First-principles data

Ba2 P1 Pd8 (space group Amm2, orthorhombic) was studied in r2SCAN, where its states at the Fermi level equals 0.44 per eV per atom.